DFT results

Lu₂C [R3̄m, No. 166]; HSE; unit cell volume (hexagonal axes, Z = 3): 188.9 Å³
tellurium-I; r²SCAN; unit cell volume (3 atoms): 109.3 Å³; volume per atom: 36.42 Å³
B2 MgAg [Pm3̄m, No. 221]; GGA-PBE; unit cell volume (Z = 1): 37.05 Å³
Ti₁₀Sn₂C₉ [R3̄m, No. 166]; r²SCAN; unit cell volume (hexagonal axes): 739.0 Å³; number of atoms in the cell: 63
CdZn₆Se₇ [R3m, No. 160]; r²SCAN; unit cell volume (hexagonal axes): 988.8 Å³; number of atoms in the cell: 42
Sc₆NiCu₅ [Cmmm, No. 65]; r²SCAN; unit cell volume: 401.0 Å³; number of atoms in the cell: 24
nickel stannate (NiSnO₃) [R3c, No. 161]; r²SCAN (remark: not the ground state); unit cell volume (hexagonal axes, Z = 6): 329.4 Å³
HfZr2N3 [P2/m]; r²SCAN; unit cell volume: 142.9 Å³; number of atoms in the cell: 12
hcp Rb [P63/mmc]; GGA-PBEsol; unit cell volume: 173.2 Å³; number of atoms in the cell: 2; volume per atom: 86.59 Å³
Nb₄Ir₄Ga₂BiSb [I4̄, No. 82]; MACE-MPA-0+D3(BJ) (machine-learned potential); unit cell volume (Z = 2): 462.8 Å³; volume per atom: 19.28 Å³
NiZrSe₅ [Pmn2₁, No. 31]; r²SCAN+rVV10; unit cell volume (70 atoms): 1503 Å³
Cs₂Ba₂NpO₆ [C2/m, No. 12]; r²SCAN; unit cell volume: 515.2 Å³; number of atoms in the cell: 22
ZrTa2Ge2Si4 [C2]; MACE-MPA-0 (machine-learned potential); unit cell volume: 279.5 Å³; number of formula units Z: 2
Nb₃SeS [Cmcm, No. 63]; r²SCAN+D3(BJ); unit cell volume: 369.2 Å³; number of formula units Z: 4; volume per atom: 18.46 Å³
rock-salt YTe [Fm-3m]; PET-MAD-S 1.6 (machine-learned potential); unit cell volume: 233.0 Å³; number of atoms in the cell: 8
Pb₃Bi₂S₆ [Cmcm, No. 63]; GGA-PBE; unit cell volume: 1176 Å³; number of formula units Z: 4; volume per atom: 26.72 Å³
Ni₇Al₂Si₂ [P6̄m2, No. 187]; PET-OMat-S (machine-learned potential); unit cell volume (Z = 1): 130.3 Å³
rock-salt GeSe [Fm-3m]; r²SCAN; unit cell volume (8 atoms): 176.3 Å³; volume per atom: 22.04 Å³
GaNbO₃ [C2/m, No. 12]; r²SCAN; unit cell volume (Z = 8): 682.4 Å³
Cu₂CdSnSeS₃ [Cm, No. 8]; MACE-MPA-0 (machine-learned potential); unit cell volume (16 atoms): 361.9 Å³
CuGeAsTe [R3m, No. 160]; HSE06+D3; unit cell volume (hexagonal axes, Z = 3): 281.8 Å³; volume per atom: 23.48 Å³
fluorite-type platinum dialuminide; r²SCANh; unit cell volume: 204.7 Å³; number of atoms in the cell: 12
ScPdP [F4̄3m, No. 216]; SevenNet-l3i5+D3(BJ) (machine-learned potential); unit cell volume: 219.2 Å³; number of atoms in the cell: 12
zinc-blende BeSe [F-43m]; optB86b-vdW; unit cell volume (Z = 4): 137.8 Å³; volume per atom: 17.23 Å³
AuNi₄In [Cmmm, No. 65]; HSEsol (remark: doubtful: it relaxed to a cell whose proportions differ from the given one's by over 8%); unit cell volume (Z = 2): 151.4 Å³; volume per atom: 12.62 Å³
CoSnO₄ [P2/m, No. 10]; r²SCAN+U+rVV10; unit cell volume: 858.8 Å³; number of formula units Z: 13
Ca₃Sn₂O₇ [Cmc2₁, No. 36]; HSE; unit cell volume: 624.0 Å³; number of atoms in the cell: 48; volume per atom: 13.00 Å³
Mg4IrRhSn2 [P-6m2]; PET-OMAD-S (machine-learned potential); unit cell volume: 150.7 Å³; number of formula units Z: 1
AlAs [Cmc21]; MACE-MPA-0 (machine-learned potential); unit cell volume (8 atoms): 188.1 Å³; volume per atom: 23.51 Å³
Y₂Ag₇O₂Br₇Cl₂ [I4/mmm, No. 139]; r²SCAN; unit cell volume (Z = 2): 903.2 Å³; volume per atom: 22.58 Å³
MgS [F-43m]; BLYP; unit cell volume (Z = 4): 189.9 Å³
chalcopyrite TlCuSe₂; rVV10; unit cell volume (16 atoms): 434.9 Å³; volume per atom: 27.18 Å³